Hf2O6PbSr (No. 8) was studied in DFT (LDA), where its volume of the unit cell equals 291.4 Å³, its number of formula units Z equals 2 and its volume per atom equals 14.57 Å³.

MnPPd (No. 129) was studied in r2SCAN+rVV10, where its cell volume (Z = 2) equals 79.02 Å³ and its volume per atom equals 13.17 Å³.

3R-molybdenum sulfide selenide was studied in vdW-DF-cx, where its cell volume V (hexagonal axes, 9 atoms) equals 167.8 Å³.

Within DFT-HSE06, AuHK2 (No. 166) is found to have a volume of the conventional unit cell (hexagonal axes, Z = 3) of 368.4 Å³ and a volume per atom of 30.70 Å³.

BaSe2 (C2/c) was studied in DFT-r2SCAN, where its volume of the unit cell (Z = 4) equals 405.1 Å³.

Within PBE+D3(BJ), TaMoSe4 (P-6m2) is found to have a unit cell volume of 121.9 Å³ and a number of atoms in the cell of 6.

Within DFT-PBEsol, CoIn4Ni3 (No. 229) is found to have a conventional cell volume of 237.8 Å³ and a number of atoms in the cell of 16.

Au2InNi (No. 123) was studied in DFT-PBEsol, where its unit-cell volume (Z = 1) equals 64.36 Å³.

HfSnO4 (R-3m) was studied in vdW-DF-cx, where its unit cell volume (hexagonal axes, 18 atoms) equals 200.1 Å³ and its volume per atom equals 11.12 Å³.

CuLiMgSSnTe3 (No. 1) was studied in SevenNet-0 (machine-learned potential), where its unit cell volume equals 231.8 Å³ and its number of formula units Z equals 1.

Within r2SCANh, CuAl2PN4 (I-4) is found to have a unit cell volume (16 atoms) of 157.8 Å³.

Within DFT-r2SCAN, Al5AsGaP5 (No. 156) is found to have a unit cell volume (12 atoms) of 250.0 Å³.

Within DFT-PBEsol, CuRu (No. 166) is found to have a unit cell volume (hexagonal axes, Z = 3) of 75.70 Å³ and a volume per atom of 12.62 Å³.

GeO8Sn3 (No. 149) was studied in PET-OMAD-S+D3(BJ) (machine-learned potential), where its unit-cell volume equals 512.5 Å³ and its number of formula units Z equals 2.

Within DFT (LDA), AlN3Sc2 (No. 164) is found to have a volume of the conventional unit cell (Z = 1) of 59.70 Å³.

Within r2SCAN-L, Ag2LaZn3 (No. 191) is found to have a conventional cell volume (6 atoms) of 117.0 Å³.

As4HgIn4S (No. 160) was studied in MACE-MPA-0+D3(BJ) (machine-learned potential), where its cell volume V (hexagonal axes, Z = 3) equals 851.1 Å³ and its volume per atom equals 28.37 Å³.

Within DFT (LDA), rock-salt mercury selenide is found to have a unit cell volume (8 atoms) of 177.3 Å³.

LiNO2 (No. 38) was studied in DFT-PBEsol, where its unit-cell volume equals 99.28 Å³ and its number of formula units Z equals 2.

Fe6NiV5 (No. 71) was studied in DFT-r2SCAN, where its unit cell volume (24 atoms) equals 298.3 Å³.

Within DFT-r2SCAN, As2Li2NaY (No. 164) is found to have a unit-cell volume of 113.8 Å³ and a number of formula units Z of 1.

Within DFT-r2SCAN, GeN2PV4 (No. 187) is found to have a cell volume V of 91.52 Å³, a number of atoms in the cell of 8 and a volume per atom of 11.44 Å³.

B2AsSb (P-4m2) was studied in rSCAN, where its cell volume (Z = 1) equals 63.42 Å³ and its volume per atom equals 15.86 Å³.

Within DFT-PBEsol, CaCu2Sn2 (No. 12) is found to have a conventional cell volume (Z = 2) of 206.7 Å³ and a volume per atom of 20.67 Å³.